| Formula | Space group | Case | expt. | Theory | Remark | Result |
|---|---|---|---|---|---|---|
| SrCaYO3 | No. 12 | - | - | r2SCAN | - | mean Ca–neighbor distance (6 nearest neighbors) 2.464 Å; mean Sr–neighbor distance (6 nearest neighbors) 2.511 Å |
| CuCN2 (copper(II) carbodiimide) | No. 63 | - | - | r2SCAN shifted to the HSE06 gap | - | α_direct at λ = 589 nm 0.00 per μm; ideal solar cell efficiency η (thickness L = 0.5 μm, direct absorption) 14.0 % |
| Ni2HfGa | No. 225 | (311) face, no spin | - | r2SCAN | - | γ_surf 2.2 J/m2 |
| MnSiO4 | I41md | - | - | HSE06 | - | largest atom-resolved magnetic moment 2.53 μ_B; spontaneous magnetization 0.00 T; lowest energy among non-FM spin configurations, referenced to FM -14 meV per magnetic atom |
| NiIrSi | No. 194 | - | - | a learned potential, harmonic, on a structure that the potential relaxed and DFT didn't | - | lowest Γ-point optical phonon frequency from a machine-learned potential (negative if imaginary) -109 1/cm; highest zone-centre mode wavenumber from an ML force field neglecting LO/TO splitting 398 1/cm; MLIP-predicted frequency of the softest cell-doubling mode (negative for an unstable mode) -81 1/cm; MLIP minimum phonon frequency ω_min (negative if imaginary, otherwise 0) -109 1/cm; highest phonon frequency from a machine-learned interatomic potential 398 1/cm |
| Y4Ti3SnO14 | No. 166 | - | - | MPB, on r2SCAN with the gap of HSE06 | - | short-wavelength limit of anomalous group-velocity dispersion in a waveguide 629 nm |
| monoclinic chromium trichloride | - | - | CrCl3 (vacancy-ordered CdCl2 type): ordered moment 3 μB (for Cr) | r2SCAN+U+rVV10 | - | m(Cr) 2.74 μ_B |
| ZrTiZnAl | P4mm | - | - | r2SCAN | - | perceptual lightness L* 77; CIELAB a* 0.00; CIELAB b* (+ yellow, − blue) 4; CIE 1976 a,b chroma 4 |
| MgTi2O5(001)/SiSe2(100) | - | - | - | r2SCAN+rVV10 | - | work of separation 0.19 J/m2; shortest interfacial contact distance 2.87 Å; interface dipole potential step ΔV 0.07 eV |
| Pb2AlTaO6 | No. 225 | at 1.5 GPa | - | r2SCAN | - | lowest optical phonon frequency at Γ (imaginary shown as negative) 37.62 1/cm |
| rock-salt europium monosulfide | - | - | a = 5.968 Å (fcc, 298 K) | LAK | - | a-axis length 5.956 Å |
| CsKCN2 | No. 8 | - | - | r2SCAN | - | average net Bader charge per Cs atom 0.82 e; average net Bader charge per K atom 0.85 e; average net Bader charge per C atom 1.56 e; average net Bader charge per N atom -1.62 e |
| CsSrCO3F | P-6m2 | - | - | SevenNet-l3i5 (machine-learned potential) | - | G_Hill 19.56 GPa; isotropic Young's modulus in the Voigt–Reuss–Hill (VRH) scheme 50.96 GPa; elastic stiffness coefficient c11 73.05 GPa; elastic stiffness coefficient c12 31.14 GPa; elastic stiffness coefficient c13 25.96 GPa; elastic stiffness coefficient c33 74.65 GPa |
| Ti2C | Fd-3m | - | - | r2SCAN | - | real part of the dielectric function at 633 nm -4.1; imaginary permittivity ε″ at 633 nm 18 |
| Sc2RhPdGa4 | No. 38 | - | - | r2SCAN | metallic, and in good metals electrons carry most of the heat | bulk-to-shear modulus ratio 2.59; longitudinal acoustic velocity 5.06 km/s; sound velocity vT (shear mode) 2.56 km/s; average speed of sound 2.87 km/s; Debye temperature (ΘD) 334 K; κL,min 0.87 W/mK |
| YbPdSn | No. 62 | - | - | r2SCAN | - | bulk modulus B0 84 GPa |
| La2MoO4(SeO3)2 | No. 2 | - | - | r2SCAN | - | electron effective mass for density of states calculations 10 m_e; effective conduction band density of states (300 K) 8.2e+20 per cm³; energy difference between the first and second conduction bands 0.01 eV; hole mass 15 m_e; density-of-states mass md* for holes 13 m_e; 300 K effective density of valence-band states NV 1.1e+21 per cm³ |
| ScAlCr2O6 | No. 146 | - | - | r2SCAN+U | - | cv at 298 K 0.645 J g⁻¹ K⁻¹ |
| Ag2CuSbSe4 | No. 121 | - | - | r2SCAN+rVV10 | - | minimum Cu–Se interatomic distance 2.40 Å; minimum Sb–Se interatomic distance 2.57 Å; minimum Ag–Se interatomic distance 2.61 Å |
| P-3m1 Nd2O3(0001) on P63/mmc MoTe2(0001) | - | - | - | r2SCAN+rVV10 | - | work of separation 0.393 J/m2; shortest interfacial contact distance 3.23 Å; interface dipole potential step ΔV -0.101 eV |
| CsCeSiSe4 | No. 19 | - | - | r2SCAN+rVV10 | - | Se 4p electron count per atom (filled states) 4.6; centre of gravity of the occupied Se 4p states with respect to the top of the valence band -2.79 eV |
| Mg4IrPtAl2 | No. 187 | (11-20) face, 8.6 Å film | - | HSE06 | doubtful: it includes the strain energy of another functional's geometry | γ_surf 1.4 J/m2 |
| Ac2MgSnS6 | No. 14 | - | - | r2SCAN | - | average volume of magnesium atoms by Bader partitioning 5.7 Å3; average volume of actinium atoms by Bader partitioning 24.1 Å3; average volume of tin atoms by Bader partitioning 14.2 Å3; average volume of sulfur atoms by Bader partitioning 28.6 Å3 |
| Bi4Ta2O11 | P-1 | interstitial Ta, in the growth that favours it most | - | r2SCAN with HSE06 band edges | further charges may be stable | defect formation energy of the +5 charge state for EF at the valence band edge -6.68 eV; defect formation energy of the +4 charge state for EF at the valence band edge -4.21 eV; defect formation energy of the +3 charge state for EF at the valence band edge -1.68 eV; defect formation energy of the +2 charge state for EF at the valence band edge 1.70 eV; defect formation energy of the +1 charge state for EF at the valence band edge 4.62 eV |